Yb4SiSe3 [P2/c, #13] by hybrid DFT (HSE06) (remark: doubtful: it includes the strain energy of another functional's geometry) → energy relative to the I4/mmm order -23.23 meV/atom
Ti2Ag [Cmcm] by optB86b-vdW (remark: doubtful: it includes the strain energy of another functional's geometry) → energy relative to the I4/mmm order 144.1 meV/atom